Calculated properties

[DFT (r2SCAN)] InWO₄ [P-3m1]: cell volume V (Z = 2) = 219.7 Å³
[DFT (r2SCAN)] BaMg3Pt2 [C2/m]: conventional cell volume (36 atoms) = 817.9 Å³, volume per atom = 22.72 Å³
[r2SCAN+U+rVV10] FeF2 [P2/m]: unit cell volume = 145.1 Å³, number of atoms in the cell = 12
[SevenNet-0 (machine-learned potential)] cubic ZnIn₂S₄: unit-cell volume = 1242 Å³, number of atoms in the cell = 56
[PET-OMat-S (machine-learned potential)] NbCr₅RuPd [Pmm2]: volume of the unit cell (Z = 1) = 107.5 Å³, volume per atom = 13.44 Å³
[DFT (r2SCAN)] Fe₂ZrIn [Pmma]: conventional cell volume = 136.3 Å³, number of atoms in the cell = 8
[optPBE-vdW] EuRhSi [P4/nmm]: unit cell volume = 123.7 Å³, number of formula units Z = 2
[DFT (r2SCAN)] delafossite CuScO₂ [R-3m]: cell volume (hexagonal axes, Z = 3) = 152.5 Å³
[hybrid DFT (HSE06)] Bi₂Pa₂NpHfO₁₂ [Pm]: unit cell volume = 236.9 Å³, number of atoms in the cell = 18, volume per atom = 13.16 Å³
[WC] MgCd₂HgO₄ [Cmmm]: cell volume V = 199.7 Å³, number of formula units Z = 2
[r2SCAN+rVV10] D022 ZrAl₃: unit cell volume = 139.0 Å³, number of formula units Z = 2
[DFT (r2SCAN)] Y3MgAg4 [Im-3m]: volume of the conventional unit cell (16 atoms) = 364.0 Å³
[PET-OMat-S (machine-learned potential)] Ru3Ni [Cmc21]: volume of the unit cell (16 atoms) = 210.1 Å³, volume per atom = 13.13 Å³
[DFT (PBEsol)] In₃As₂Sb [P3m1]: conventional cell volume = 182.1 Å³, number of atoms in the cell = 6
[SevenNet-0 (machine-learned potential)] Cd₃F₂Br₂Cl₂ [Fmmm]: unit cell volume = 1077 Å³, number of atoms in the cell = 36
[rev-vdW-DF2] CsCl-type IrAl: volume of the unit cell (2 atoms) = 27.12 Å³, volume per atom = 13.56 Å³
[r2SCAN+rVV10] GaAl₄Se₈ [F-43m]: cell volume V (Z = 4) = 1126 Å³
[DFT (r2SCAN)] BaAlSiH [P-3m1]: unit cell volume = 171.5 Å³, number of formula units Z = 2
[DFT (r2SCAN)] La₂PtAs [I4₁/amd]: cell volume = 458.4 Å³, number of formula units Z = 4
[AM05] ZrHfC₂ [P-6m2]: cell volume = 59.12 Å³, number of formula units Z = 1
[DFT (PBEsol)] Au₂In₄AgSn₃ [Amm2]: cell volume = 455.1 Å³, number of formula units Z = 2
[MEAM (force field)] L12 FePd₃ [Pm-3m]: volume of the unit cell = 56.92 Å³, number of formula units Z = 1
[r2SCAN+U] AlVO4 [C2221]: volume of the unit cell = 486.2 Å³, number of formula units Z = 4
[MACE-MPA-0 (machine-learned potential)] MgNiO₂ [R-3m]: cell volume (hexagonal axes) = 116.3 Å³, number of atoms in the cell = 12
[DFT (PBEsol)] MgZnSc₄O₈ [F-43m]: unit cell volume = 660.0 Å³, number of formula units Z = 4
[PET-MAD-S 1.6 (machine-learned potential)] LaZrAgN [Cmcm]: volume of the conventional unit cell (16 atoms) = 316.8 Å³, volume per atom = 19.80 Å³
[HSE06+D3] ordered Sb₂Se₁.₅S₁.₅ [Pmc2₁]: unit cell volume (20 atoms) = 481.6 Å³
[PET-OMat-S (machine-learned potential)] Fe₂PtNi₅ [Pmmm]: cell volume (8 atoms) = 93.88 Å³
[r2SCAN0] LuScF6 [Fm-3m]: unit cell volume (Z = 4) = 566.4 Å³, volume per atom = 17.70 Å³
[r2SCANh] NH₆AsO₄ [I-42d]: conventional cell volume = 446.4 Å³, number of atoms in the cell = 48
[DFT (r2SCAN)] SrZnSn₅ [R3m]: unit-cell volume (hexagonal axes) = 665.3 Å³, number of formula units Z = 3
[r2SCAN+rVV10] Cs₂LiScCl₆ [Fm-3m]: unit cell volume (40 atoms) = 1053 Å³